DFT results

DFT-PBEsol predicts that Ca2Ti2SnSiO10 (C2, No. 5) ((010) in-plane biaxial strain of +2.25%, no out-of-plane cell relaxation) (remark: without LO-TO splitting) has a highest-frequency Γ mode without LO–TO splitting of 884 cm-1.
r2SCAN+rVV10 gives C22H24Cl4Cu2N6S2 (P-1, No. 2) an electric field gradient (EFG) V_zz at copper nuclei of -12.2 ×10²¹ V/m², an electric field gradient asymmetry η at the copper nucleus of 0.31, a magnitude of the Cu quadrupole coupling constant of 64.7 MHz, a highest zero-field quadrupole resonance frequency of the Cu nuclei of 32.8 MHz, an electric field gradient (EFG) V_zz at sulfur nuclei of -24.4 ×10²¹ V/m² and an electric field gradient asymmetry η at the sulfur nucleus of 0.73.
DFT-r2SCAN predicts that MnRhCuSn (F-43m, No. 216) has a Fermi-level density of states of 0.43 per eV per atom.
DFT-r2SCAN gives Pd5Cu5Au2 (C2/m, No. 12) a volume per atom of 14.0 Å³ per atom.